Calculated properties

Calculations on La3Co2Ga9 (Immm) with r2SCAN meta-GGA yield a number of 5d electrons per lanthanum atom in filled states of 2.3, an occupied La 5d band centre relative to E$_F$ of -2.58 eV, a number of 4f electrons per lanthanum atom in filled states of 0.2, an occupied La 4f band centre relative to E$_F$ of -1.61 eV, a number of 3d electrons per cobalt atom in filled states of 7.8 and an occupied Co 3d band centre relative to E$_F$ of -1.94 eV.
With r2SCAN+rVV10, we obtain for Th6IrCl15 (Im-3m) a number of 6d electrons per thorium atom in filled states of 2.2, an occupied Th 6d band center relative to the valence band maximum of -3.95 eV, a number of 5f electrons per thorium atom in filled states of 0.5, an occupied Th 5f band center relative to the valence band maximum of -3.61 eV, a number of 5d electrons per iridium atom in filled states of 7.5 and an occupied Ir 5d band center relative to the valence band maximum of -3.46 eV.
With r2SCAN+rVV10, we obtain for Sb$_2$OF$_8$ (C2/m, monoclinic) a number of 2p electrons per fluorine atom in filled states of 5.5 and an occupied F 2p band center relative to the valence band maximum of -3.16 eV.
Calculations on CsMnCr(CN)$_6$ (F$\bar{4}$3m, cubic) with r2SCAN meta-GGA yield a number of 5p electrons per cesium atom in filled states of 6.0, an occupied Cs 5p band center relative to the valence band maximum of -8.49 eV, a number of 3d electrons per manganese atom in filled states of 5.2, an occupied Mn 3d band center relative to the valence band maximum of -1.79 eV, a number of 3d electrons per chromium atom in filled states of 4.6 and an occupied Cr 3d band center relative to the valence band maximum of -3.28 eV.
Calculations on the cesium cobalt chloride Cs$_3$Co$_2$Cl$_8$ (R$\bar{3}$m, rhombohedral) with r2SCAN+U+rVV10 yield a number of 5p electrons per cesium atom in filled states of 6.0, an occupied Cs 5p band centre relative to E$_F$ of -6.51 eV, a number of 3d electrons per cobalt atom in filled states of 7.1, an occupied Co 3d band centre relative to E$_F$ of -3.76 eV, a number of 3p electrons per chlorine atom in filled states of 5.6 and an occupied Cl 3p band centre relative to E$_F$ of -1.84 eV.
With r2SCAN meta-GGA, we obtain for LiErP$_4$O$_{12}$ (C2/c, monoclinic) a number of 5d electrons per erbium atom in filled states of 1.1, an occupied Er 5d band center relative to the valence band maximum of -3.32 eV, a number of 3p electrons per phosphorus atom in filled states of 1.1, an occupied P 3p band center relative to the valence band maximum of -5.46 eV, a number of 2p electrons per oxygen atom in filled states of 5.0 and an occupied O 2p band center relative to the valence band maximum of -2.60 eV.
Calculations on the manganese zinc tin carbide Mn$_4$ZnSnC$_2$ (P$\bar{6}$m2, hexagonal) with r2SCAN meta-GGA yield a number of 5p electrons per tin atom in filled states of 2.9, an occupied Sn 5p band centre relative to E$_F$ of -4.66 eV, a number of 2p electrons per carbon atom in filled states of 3.4 and an occupied C 2p band centre relative to E$_F$ of -5.31 eV.
Calculations on C$_{13}$H$_4$O$_2$S$_5$ (P$\bar{1}$, triclinic) with r2SCAN+rVV10 yield a number of 2p electrons per carbon atom in filled states of 2.5, an occupied C 2p band center relative to the valence band maximum of -5.67 eV, a number of 1s electrons per hydrogen atom in filled states of 0.7, an occupied H 1s band center relative to the valence band maximum of -6.31 eV, a number of 2p electrons per oxygen atom in filled states of 4.5 and an occupied O 2p band center relative to the valence band maximum of -4.24 eV.
Calculations on YIn(PO$_4$)$_2$ (I$\bar{4}$m2, tetragonal) with r2SCAN meta-GGA yield a number of 3p electrons per phosphorus atom in filled states of 1.0, an occupied P 3p band center relative to the valence band maximum of -4.97 eV, a number of 2p electrons per oxygen atom in filled states of 5.0 and an occupied O 2p band center relative to the valence band maximum of -2.62 eV.
With r2SCAN meta-GGA, we obtain for Ca4NpN4 (C2/m) a number of 6d electrons per neptunium atom in filled states of 1.9, an occupied Np 6d band center relative to the valence band maximum of -3.33 eV, a number of 5f electrons per neptunium atom in filled states of 3.7, an occupied Np 5f band center relative to the valence band maximum of -1.66 eV, a number of 2p electrons per nitrogen atom in filled states of 4.3 and an occupied N 2p band center relative to the valence band maximum of -2.56 eV.
Calculations on Eu(CH$_3$ON)$_2$(HCO$_2$)$_3$ (C2, monoclinic) with r2SCAN meta-GGA yield a number of 2p electrons per nitrogen atom in filled states of 4.1, an occupied N 2p band center relative to the valence band maximum of -5.25 eV, a number of 1s electrons per hydrogen atom in filled states of 0.7, an occupied H 1s band center relative to the valence band maximum of -6.06 eV, a number of 5d electrons per europium atom in filled states of 1.1 and an occupied Eu 5d band center relative to the valence band maximum of -4.16 eV.
Calculations on the radium palladium fluoride RaPdF$_6$ (R$\bar{3}$m, rhombohedral) with r2SCAN meta-GGA yield a number of 4d electrons per palladium atom in filled states of 7.5, an occupied Pd 4d band center relative to the valence band maximum of -3.26 eV, a number of 2p electrons per fluorine atom in filled states of 5.6 and an occupied F 2p band center relative to the valence band maximum of -2.49 eV.